Mn5Co3 [P4/mmm] by r²SCAN => total spin moment 4.1 μB/formula unit
PbBiO2Br [Cmcm] by HSE06 => total spin moment 0.00 μB/formula unit
Ca2Ge [Pnma] by HSE06 => total spin moment 0.00 μB/formula unit
Li2CN2 [I4/mmm] by r2SCAN+D4 => total spin moment 0.00 μB/formula unit
YSc7Rh2 [Pc, monoclinic] by PBE => total spin moment 0.00 μB/formula unit
K3BiO4 [P-1] by r²SCAN => total spin moment 0.00 μB/formula unit
Cr2(SO4)3 [R-3, rhombohedral] by vdW-DF2 (remark: in its own antiferromagnetic order) => total spin moment 0.00 μB/formula unit
BiScSe3 [Pnma, orthorhombic] by r²SCAN => total spin moment 0.00 μB/formula unit
PbMg28Cd2ZnO32 [I4/mmm] by r2SCANh => total spin moment 0.00 μB/formula unit
CaTi3N4 [R-3m] by r²SCAN => total spin moment 0.00 μB/formula unit
Rb2Pa2NpSe6 [C2/m, monoclinic] by r2SCAN+rVV10 => total spin moment 0.00 μB/formula unit
Sr2LaRuO6 [P-1, triclinic] by MS-B86bl (remark: not the ground state) => total spin moment 3.0 μB/formula unit
ZrSnGe [Cmcm] by r²SCAN => total spin moment 0.00 μB/formula unit
RuVCoGa [F-43m, cubic] by r2SCAN+rVV10 (remark: other calculations of this phase find no net moment) => total spin moment 1.01 μB/formula unit
LuYZr2N4 [P4/mmm, tetragonal] by r²SCAN => total spin moment 0.00 μB/formula unit
Pt3AgB [P3m1, trigonal] by PBE => total spin moment 0.00 μB/formula unit
TlNb2VO8 [C2/c, monoclinic] by PBE+U => total spin moment 0.00 μB/formula unit
MnSe [P6_3/mmc, hexagonal] by rSCAN (remark: not the ground state) => total spin moment 4.44 μB/formula unit
AgAlCr4Te8 [F-43m, cubic] by r²SCAN (remark: the magnetic order is undecided) => total spin moment 12.00 μB/formula unit
TiW3Si2 [Pmn2_1, orthorhombic] by r²SCAN => total spin moment 0.00 μB/formula unit
ilmenite TiFeO3 [R-3] by PBE+U => total spin moment 0.00 μB/formula unit
MnCo2B3 [Cmcm] by r²SCAN => total spin moment 2.6 μB/formula unit
Pb2Zr2O7 [Fd-3m, cubic] by r²SCAN => total spin moment 0.00 μB/formula unit
KFeIrO6 [C2] by r2SCAN+U => total spin moment 0.00 μB/formula unit